First-principles data

formula	symmetry	functional	remark	result
P63/mmc Os(0001) on P3221 SiO2(01-11)	-	r2SCAN+rVV10 with HSE06 band edges	this method failed a lab check: a barrier's change between two metals on one substrate	electron barrier height 3.50 eV; hole barrier height 4.37 eV
AgGdO2	#194	r2SCAN shifted to the HSE06 gap	-	energy at which direct absorption first reaches 1 per micrometre 4.48 eV; theoretical energy difference ΔE (absorption onset minus band gap) 0.63 eV; energy at which direct absorption first reaches 10 per micrometre 4.54 eV; direct optical absorption coefficient α at λ = 589 nm 0.00 per μm; limiting efficiency of a 0.5-micrometre-thick solar cell based on the direct absorption spectrum 0.0 %